Simulation summary

r2SCAN predicts that Rb2SnO2 (No. 19) has a unit cell volume of 488.5 Å³ and a number of atoms in the cell of 20.
PBEsol gives MgCdZn3Te5 (No. 160) a conventional cell volume (hexagonal axes) of 904.7 Å³ and a number of formula units Z of 3.
PBEsol predicts that VCoSi (No. 189) has a volume of the conventional unit cell of 105.2 Å³ and a number of atoms in the cell of 9.
r2SCAN gives MgFe2Ir4Be (No. 141) a unit cell volume of 418.9 Å³ and a number of formula units Z of 4.